| Crystal | Space group | Case | Theory | Remark | Result |
|---|---|---|---|---|---|
| Pd2Pt3 | I4/mmm | (105) surface | the study of adsorption in HSE06+D4 (starting from r2SCAN's structures) | - | E<sub>ads</sub>(H) from HSE06+D4 -0.72 eV; CO adsorption energy (HSE06+D4) -2.08 eV; hydrogen adsorption energy minus CO adsorption energy from HSE06 with the D4 dispersion correction 1.36 eV |
| (213) Mo<sub>5</sub>B<sub>3</sub> surface | I4/mcm | - | the study of adsorption in HSE06+D4 (starting from r2SCAN's structures) | - | E<sub>ads</sub>(H) from HSE06+D4 -1.308 eV |
| (10-14) CaZrN<sub>2</sub> surface | R-3m | - | the study of adsorption in HSE06+D4 (starting from r2SCAN's structures) | at this coverage | E<sub>ads</sub>(H) from HSE06+D4 -0.03 eV |